Cs2Rb3IO6 [C2/m] by r2SCAN -> electrons per atom (filled shells, Cs 5p) 5.9, band centre from the valence band top (filled shells, Cs 5p) -8.02 eV, electrons per atom (filled shells, Rb 4p) 6.0, band centre from the valence band top (filled shells, Rb 4p) -10.13 eV, electrons per atom (filled shells, I 5p) 1.5, band centre from the valence band top (filled shells, I 5p) -5.28 eV
ordered CuIn0.5Al0.5Se1.5S0.5 [P1] by HSE06 -> density 4.961 g/cm³, mean distance to the nearest neighbour 2.365 Å, lattice constant a 5.663 Å, lattice constant b 5.657 Å, lattice constant c 6.877 Å, mean distance from S to its 4 nearest neighbours 2.356 Å
TlCaBiI6 [P312] by r2SCAN+rVV10 -> nearest neighbours (Bi–I) 3.09 Å, nearest neighbours (Ca–I) 3.12 Å, nearest neighbours (Tl–I) 3.43 Å
Mn8Si [Fmm2] by r2SCAN -> log moment slope with log volume 0.88, hydrostatic bulk modulus 81.9 GPa
perovskite calcium iridate by HSE06 -> sizes of the largest moments within atomic spheres (Ir) 0.49 μB, sizes of the largest moments within atomic spheres (O) 0.12 μB
Ti3Mo4C7 [R3m] by r2SCAN -> volume 10 Å³/atom
Ru2FeSi [P4/mmm] by r2SCAN -> elastic constant (C11) 454 GPa, elastic constant (C12) 168 GPa, elastic constant (C13) 177 GPa, elastic constant (C33) 435 GPa, elastic constant (C44) 155 GPa, elastic constant (C66) 133 GPa
Co4AgGa5 [P4/mmm] by r2SCAN -> permittivity at 633 nm (ε1) -0.59, permittivity at 633 nm (ε2) 17
SrAl2P2 [P63/mmc] by HSE06 -> volume 23 Å³/atom
Gd3Sc5O12 [Ia-3d] by r2SCAN -> largest altermagnetic splitting 0.06 eV, mean altermagnetic splitting 0.007 eV, lead of the best altermagnetic order over the best other 0.0 meV per magnetic atom
spinel Cu2GeO4 by r2SCAN -> distance to the next valence band of its spin 0.00 eV
In2Al5As4Bi3 [R3m] by PBEsol (remark: without LO-TO splitting) -> highest zone-center phonon frequency 350 cm-1
Ca2Pd6B [Fm-3m] by PBEsol -> formation energy -0.7 eV/atom
CsK2As [Fm-3m], at the lattice parameters of CsK2Sb by GLLB-SC -> calculated band gap 2.3 eV
SrAl2GeO6 [C2/c], missing strontium atom by r2SCAN with HSE06 band edges (remark: further charges may be stable) -> zero phonon line (electron capture at charge -1) 3.45 eV, relaxation energy (electron capture at charge -1) 1.33 eV, mean phonon energy (electron capture at charge -1) 66 meV, lower bound on the Huang Rhys factor (electron capture at charge -1) 20.1, classical barrier to nonradiative capture (electron capture at charge -1) 0.84 eV, emission peak if radiative (electron capture at charge -1) 2.12 eV
VRu3Ir [P21/m] by r2SCAN -> field gradient Vzz (V) 0.56 ×10²¹ V/m², field gradient's asymmetry (V) 0.55, quadrupole coupling size (V) 0.702 MHz, highest NQR line (V) 0.146 MHz
NiIr3 [Imm2], 193Ir Mössbauer spectrum by r2SCAN -> mean isomer shift against Ir metal 0.31 mm/s
Sr2LuIrO6 [P21/c], at T = 300 K by r2SCAN -> median free path (heat carriers) 23 nm, median speed (heat carriers) 2.6 km/s, median lifetime (heat carriers) 8.4 ps
β-diiron trioxide, at T = 600 K by r2SCAN+U -> frequency below which heat is carried in 100 nm grains (50%) 79 cm-1, frequency below which heat is carried in 100 nm grains (90%) 216 cm-1
RbBS3 [P21/c] by PBEsol -> calculated smallest direct gap 2.344 eV
Fr2PuO2Cl4 [C2/m] by r2SCAN+rVV10 shifted to the HSE06 gap -> onset of direct absorption at 1 per μm 2.95 eV, calculated onset above band gap 0.17 eV, onset of direct absorption at 10 per μm 3.69 eV, direct absorption at 589 nm 0.00 per μm, efficiency of an ideal solar cell 0.5 μm thick by direct absorption 3.3 %
FeCo3Ni3 [R3] by r2SCAN -> volume 11 Å³/atom
ZnSc5Se4 [I4/m] by r2SCAN -> width of hyperbolic range 0.00 eV, mean interband ε2 from 800 to 2500 nm 26
CaAuO2 [Cmce] by r2SCAN with independent particles and HSE06's gap, where absorption reaches 1 per μm (remark: by direct transitions alone, 0.29 eV above the indirect gap) -> photon energy at which absorption reaches 1 per μm 2.64 eV